{"formula": "Co38Fe38B24 metallic glass", "xc": "r2SCAN", "remark": "a learned potential made the glass", "phonon contribution to the entropy at room temperature [k_B per atom]": 2.92, "zero-point vibrational energy [meV per atom]": 50.9}